Calculated properties

In₂Ag₂TeSe₃ (space group C2)
functional: r2SCAN+rVV10 shifted to the HSE06 gap
n_∞: 2.83
high-frequency relative permittivity: 8.03
589 nm refractive index: 3.05
birefringence in the long-wavelength limit: 0.016
birefringence at a wavelength of 589 nm: 0.092
direct absorption onset at α = 1 μm⁻¹: 1.03 eV

RbV2AsO8 (space group P-3)
functional: r2SCAN shifted to the HSE06 gap
n_∞: 1.91
high-frequency relative permittivity: 3.63
589 nm refractive index: 1.96
birefringence in the long-wavelength limit: 0.076
birefringence at a wavelength of 589 nm: 0.078
V_d: 24

FeAlCrO4 (space group C2/c)
functional: r2SCAN+U shifted to the HSE06 gap
n_∞: 1.99
high-frequency relative permittivity: 3.97
589 nm refractive index: 2.05
birefringence in the long-wavelength limit: 0.057
birefringence at a wavelength of 589 nm: 0.072
V_d: 20

Cd2Zn2SF6 (space group Fd-3m)
functional: r2SCAN shifted to the HSE06 gap
n_∞: 1.72
high-frequency relative permittivity: 2.94
589 nm refractive index: 1.74
V_d: 47
direct absorption onset at α = 1 μm⁻¹: 6.21 eV
calculated absorption onset energy minus bandgap: 1.26 eV

HgMgBr₂ (space group R3̄m)
functional: r2SCAN+rVV10 shifted to the HSE06 gap
n_∞: 2.03
high-frequency relative permittivity: 4.11
589 nm refractive index: 2.18
birefringence in the long-wavelength limit: 0.180
birefringence at a wavelength of 589 nm: 0.314
V_d: 7.0

alpha-YSF
functional: r2SCAN shifted to the HSE06 gap
n_∞: 2.31
high-frequency relative permittivity: 5.32
589 nm refractive index: 2.41
birefringence in the long-wavelength limit: 0.184
birefringence at a wavelength of 589 nm: 0.239
direct absorption onset at α = 1 μm⁻¹: 2.69 eV

Na3AuO2 (space group Ibam)
functional: r2SCAN shifted to the HSE06 gap
n_∞: 2.04
high-frequency relative permittivity: 4.14
589 nm refractive index: 2.14
birefringence in the long-wavelength limit: 0.160
birefringence at a wavelength of 589 nm: 0.228
direct absorption onset at α = 1 μm⁻¹: 3.03 eV

C₁₁H₉FN₂O₅ (space group P1̄)
functional: r2SCAN+rVV10 shifted to the HSE06 gap
n_∞: 1.76
high-frequency relative permittivity: 3.09
589 nm refractive index: 1.81
birefringence in the long-wavelength limit: 0.543
birefringence at a wavelength of 589 nm: 0.625
V_d: 17

PtNiBa₂O₆ (space group P3̄m1)
functional: r2SCAN+U shifted to the HSE06 gap
n_∞: 2.31
high-frequency relative permittivity: 5.34
589 nm refractive index: 2.50
birefringence in the long-wavelength limit: 0.273
birefringence at a wavelength of 589 nm: 0.276
direct absorption onset at α = 1 μm⁻¹: 2.53 eV

LiInNpBr6 (space group P-31c)
functional: r2SCAN+rVV10 shifted to the HSE06 gap
n_∞: 2.13
high-frequency relative permittivity: 4.55
589 nm refractive index: 1.60
birefringence in the long-wavelength limit: 0.029
birefringence at a wavelength of 589 nm: 0.130
direct absorption onset at α = 1 μm⁻¹: 1.59 eV

IrK₂O₄ (space group C2/m)
functional: r2SCAN shifted to the HSE06 gap
n_∞: 2.31
high-frequency relative permittivity: 5.32
589 nm refractive index: 2.32
birefringence in the long-wavelength limit: 0.648
birefringence at a wavelength of 589 nm: 0.777
direct absorption onset at α = 1 μm⁻¹: 1.62 eV

MnCs₃Br₇ (space group P4/mbm)
functional: r2SCAN+U+rVV10 shifted to the HSE06 gap
n_∞: 2.21
high-frequency relative permittivity: 4.87
589 nm refractive index: 1.82
birefringence in the long-wavelength limit: 0.044
birefringence at a wavelength of 589 nm: 0.699
direct absorption onset at α = 1 μm⁻¹: 1.22 eV

Ac2CdZrO6 (space group P21/c)
functional: r2SCAN shifted to the HSE06 gap
n_∞: 2.04
high-frequency relative permittivity: 4.14
589 nm refractive index: 2.07
birefringence in the long-wavelength limit: 0.025
birefringence at a wavelength of 589 nm: 0.027
V_d: 41

YAsS₃ (space group Ama2)
functional: r2SCAN+rVV10 shifted to the HSE06 gap
n_∞: 2.46
high-frequency relative permittivity: 6.07
589 nm refractive index: 2.70
birefringence in the long-wavelength limit: 0.074
birefringence at a wavelength of 589 nm: 0.196
direct absorption onset at α = 1 μm⁻¹: 2.46 eV

GaCa₅Br₅ (space group C2/m)
functional: r2SCAN+rVV10 shifted to the HSE06 gap
n_∞: 2.62
high-frequency relative permittivity: 6.85
589 nm refractive index: 2.56
birefringence in the long-wavelength limit: 0.112
birefringence at a wavelength of 589 nm: 0.045
direct absorption onset at α = 1 μm⁻¹: 1.21 eV

CdCaK₂As₂ (space group P4̄m2)
functional: r2SCAN+rVV10 shifted to the HSE06 gap
n_∞: 2.68
high-frequency relative permittivity: 7.20
589 nm refractive index: 3.12
birefringence in the long-wavelength limit: 0.094
birefringence at a wavelength of 589 nm: 0.095
direct absorption onset at α = 1 μm⁻¹: 1.44 eV